Ag2Cl8NaTc (No. 10) by r2SCAN+rVV10 => total magnetization per formula unit 0.00 μ_B
AlGe2Pd3Tm3 (No. 189) by PBE (remark: 4f moments left out) => total magnetization per formula unit 0.00 μ_B
Co4Ga2O7 (No. 194) by PBE+U => total magnetization per formula unit 0.00 μ_B
Cr3O8Si (No. 47) by LDA (remark: another spin order may be lower) => total magnetization per formula unit 6.0 μ_B
B3Ni5 (No. 123) by r²SCAN => total magnetization per formula unit 0.00 μ_B
ZnFeAl2Te6 (P1) by r2SCAN+rVV10 (remark: the magnetic order is undecided) => total magnetization per formula unit 0.99 μ_B
Mn2Ge4SeTe5 (C2/m) by r²SCAN (remark: not the ground state) => total magnetization per formula unit 9.99 μ_B
CoCuRhTi (No. 47) by BLYP => total magnetization per formula unit 0.59 μ_B
FeS4 (No. 14) by PBE => total magnetization per formula unit 0.00 μ_B
NpFe2Si2 (I4/mmm) by N12 (remark: other calculations of this phase find no net moment) => total magnetization per formula unit 2.76 μ_B
NiReZr2 (No. 225) by r2SCAN+rVV10 => total magnetization per formula unit 0.00 μ_B
Ag4Al7Ca3 (No. 71) by r²SCAN => total magnetization per formula unit 0.00 μ_B
Li2Ni2Si (No. 166) by r²SCAN => total magnetization per formula unit 0.00 μ_B
SrCa3Sn4O12 (Pm) by r2SCAN+rVV10 => total magnetization per formula unit 0.00 μ_B
CoHfNiSi2 (No. 131) by LDA (VWN) => total magnetization per formula unit 0.00 μ_B
Cr2O24P6SnTi3 (No. 1) by r2SCAN+U => total magnetization per formula unit 0.00 μ_B
rubidium hexabromotitanate(IV) (No. 225) by r2SCAN+rVV10 => total magnetization per formula unit 0.00 μ_B
CoEuP2Rh4 (No. 71) by r²SCAN (remark: another spin order may be lower) => total magnetization per formula unit 7.93 μ_B
Y2Cr2S5 (P21) by r2SCAN+rVV10 => total magnetization per formula unit 0.00 μ_B
Mn3S12Sb4Sm2 (No. 12) by BEEF-vdW (remark: in its own antiferromagnetic order; 4f moments left out) => total magnetization per formula unit 0.00 μ_B
La4N2Se3 (No. 12) by PBE => total magnetization per formula unit 0.00 μ_B
Ga9Ge2SiBiAs5 (C2) by r²SCAN => total magnetization per formula unit 0.00 μ_B
Ba2CaLu2O6 (I4/mmm) by r²SCAN => total magnetization per formula unit 0.00 μ_B
silica (No. 2) by r²SCAN => total magnetization per formula unit 0.00 μ_B
Al2FeOSn4 (No. 164) by GAM (remark: another spin order may be lower) => total magnetization per formula unit 2.87 μ_B
RbZn13 (No. 226) by r²SCAN => total magnetization per formula unit 0.00 μ_B
La4N7NiTi2 (No. 71) by r²SCAN (remark: the magnetic order is undecided) => total magnetization per formula unit 0.00 μ_B
Ag3AsSe4 (Pmn21) by r2SCAN+rVV10 => total magnetization per formula unit 0.00 μ_B
Gd2InRu2 (No. 71) by r²SCAN (remark: the magnetic order is undecided) => total magnetization per formula unit 14.21 μ_B
manganese selenide (No. 119) by DD-r2SCANH => total magnetization per formula unit 0.00 μ_B
DyNiSb2 (No. 129) by PBEsol (remark: other calculations of this phase find no net moment) => total magnetization per formula unit 4.74 μ_B
ErPdSb (F-43m) by MS-B86bl (remark: other calculations of this phase find no net moment) => total magnetization per formula unit 2.89 μ_B